Q: What does r²SCAN+rVV10 give for non-crystalline Al–Hf–Nb–O (13.3 at.% Al, 12.6 at.% Hf, 8.2 at.% Nb and 65.8 at.% O) (remark: a learned potential made the glass; this method failed its lab check; its conductivities tend to be low)?
A: The thermal conductivity (Allen-Feldman, 300 K) is 0.888 W m-1 K-1 and the thermal diffusivity α at 300 K is 0.357 mm²/s.

Task: estimate the r²SCAN+rVV10 result for monoclinic LaVO4(001) grown on orthorhombic Ba2ZnAs2(110).
Answer: W_sep 0.62 J/m^2, minimum atom–atom distance between film and substrate 2.63 Å and interface dipole 1.57 eV

Q: What does r²SCAN+rVV10 give for Cl6 In2 Pb1 Sn1 in R3, rhombohedral?
A: The Sn–Cl nearest-neighbor distance is 2.67 Å, the Pb–Cl nearest-neighbor distance is 2.78 Å and the In–Cl nearest-neighbor distance is 3.00 Å.

Q: What does optB88-vdW give for AgBiP2Se6 in R-3?
A: The formation enthalpy is -0.16 eV per atom.

Task: estimate the DFT-r2SCAN result for the V_Ga^0 defect in Cs1 Ga1 H3 in P-1, triclinic (Ga-rich limit).
Answer: E_form 1.87 eV

Task: estimate the r²SCAN+rVV10 result for C16H28Cl2N4PdS2 in P-1.
Answer: stiffness coefficient c11 22.9 GPa, stiffness coefficient c12 8.5 GPa, stiffness coefficient c13 4.3 GPa, stiffness coefficient c22 16.3 GPa, stiffness coefficient c23 7.0 GPa and stiffness coefficient c33 29.0 GPa

Task: estimate the r²SCAN+rVV10 result for Br5 Cs2 Hg1 Li1 in Cmc21, orthorhombic.
Answer: Li–Br nearest-neighbor distance 2.44 Å, Hg–Br nearest-neighbor distance 2.62 Å and Cs–Br nearest-neighbor distance 3.50 Å

Q: What does DFT-HSE06 give for O9 P2 Sn4 in P21/c, monoclinic?
A: The theoretical minimum direct energy gap is 4.17 eV, the theoretical band gap with SOC is 4.10 eV and the theoretical SOC-corrected minimum direct gap is 4.15 eV.

Task: estimate the DFT-HSE06 result for Cr2 Ga1 Na1 O8 in C2/m, monoclinic (under biaxial strain of +2.4% in the (100) plane).
Answer: maximum distance from Ga to its first-shell neighbors 1.995 Å and perpendicular strain ε_⊥ along the (100) normal -1.497 %

Task: estimate the HSE06 + spin-orbit coupling result for AgAuGa2Te4 in I-4.
Answer: undoped electrical conductivity over relaxation time along the a axis at 300 K 7.6e-06 ×10¹⁸ per Ω m s, undoped electrical conductivity over relaxation time along the a axis at 600 K 0.0070 ×10¹⁸ per Ω m s, undoped electrical conductivity over relaxation time along the a axis at 900 K 0.087 ×10¹⁸ per Ω m s, undoped electrical conductivity over relaxation time along the c axis at 300 K 1e-05 ×10¹⁸ per Ω m s, undoped electrical conductivity over relaxation time along the c axis at 600 K 0.0082 ×10¹⁸ per Ω m s and undoped electrical conductivity over relaxation time along the c axis at 900 K 0.099 ×10¹⁸ per Ω m s

Task: estimate the r²SCAN+rVV10 result for C20H14SSe in P-1, triclinic.
Answer: m_e* 22.00 mₑ

Task: estimate the r²SCAN+rVV10 result for non-crystalline Al–Si–O–N (39.1 at.% Al, 5.3 at.% Si, 27.8 at.% O and 27.8 at.% N) (remark: a learned potential made the glass).
Answer: vibrational specific heat (harmonic, T = 500 K) 1.00 kJ/(kg K) and vibrational specific heat (harmonic, T = 600 K) 1.06 kJ/(kg K)

Task: estimate the DFT-r2SCAN result for Co1 Fe3 Pa2 in R-3m, rhombohedral.
Answer: largest atom-resolved magnetic moment 2.44 μ_B, saturation magnetic polarisation J_s 0.10 T and magnitude of the spin polarization at the Fermi level 1 %

Task: estimate the DFT-r2SCAN result for K2 O4 Sr1 Zn2 in C2/m, monoclinic (300 K).
Answer: cutoff frequency for 50% of the phonon heat transport in 100 nm grains 63 cm^-1 and cutoff frequency for 90% of the phonon heat transport in 100 nm grains 205 cm^-1

Task: estimate the PBEsol+DMFT at 600 K result for Mg4 O5 V1 in C2/m, monoclinic (double counting: following, bands: pbesol, kelvin: 600).
Answer: share of the density of states projected onto magnetic ions at the poorer gap edge in dynamical mean-field theory (0 if there is no gap or a wide band sets it) 79 %

Q: What does DFT-r2SCAN give for the Al_Cd defect (site 4 of 5) in Cd5 S2 Se3 in Cm, monoclinic (1-in-15 replacement) (remark: doubtful: the moment doesn't fit the electron count, so bands are partly filled on this k-mesh)?
A: The net spin magnetisation per cell is 0.555 μ_B and the largest atomic spin magnetic moment is 0.038 μ_B.

Task: estimate the r²SCAN and r²SCAN+rVV10 result for Ag2 Ba1 S1 Si1 Te3 in Cm, monoclinic.
Answer: ε_inf 7.54, n 2.75, double refraction 0.293, R (below E_g) 0.217, electronic contribution to the polarizability 38.6 Å³ per formula unit and highest polar LO phonon frequency 520 cm^-1

Task: estimate the DFT-r2SCAN result for Al1 Fe1 Mn1 Ta1 in F-43m, cubic.
Answer: CIE 1976 lightness 75, a* (CIELAB colour) 4, color parameter b* 0.00 and C* (CIELAB color) 4

Q: What does PET-OMat-S (machine-learned potential) give for Al2 As1 B1 P2 in I-4m2, tetragonal?
A: The bulk modulus K is 93 GPa.

Q: What does DFT-r2SCAN give for crystalline CrIr on amorphous HfO2 with 7 O/nm² between them (remark: a learned potential made the glass; this method failed its lab check)?
A: The WF_eff is 5.130 eV.

Q: What does r²SCAN+rVV10 give for Ba1 Cs2 Pb1 Sb2 in Pmc21, orthorhombic?
A: The mean Bader basin volume V_Bader of Cs is 40.5 Å³, the mean Bader basin volume V_Bader of Ba is 31.5 Å³, the mean Bader basin volume V_Bader of Pb is 37.4 Å³ and the mean Bader basin volume V_Bader of Sb is 52.0 Å³.

Task: estimate the HSE06+D3 result for As2 C2 F12 N2 Te4 in P21/c, monoclinic (at a pressure of 0.5 GPa).
Answer: theoretical electronic band gap 2.18 eV

Task: estimate the DFT-HSE06 result for Ag2ClI in P3m1 (+1.5% uniaxial strain along [11-20], other dimensions held).
Answer: theoretical minimum vertical band gap 1.673 eV

Q: What does AM05 give for CsCl-type TmCd in Pm-3m, cubic?
A: The rigidity modulus μ of the isotropic aggregate is 30.8 GPa, the aggregate Young's modulus is 80.1 GPa, the orientation-averaged Poisson's ratio is 0.300, the elastic tensor component C11 is 86.3 GPa, the elastic tensor component C12 is 57.2 GPa and the elastic tensor component C13 is 57.2 GPa.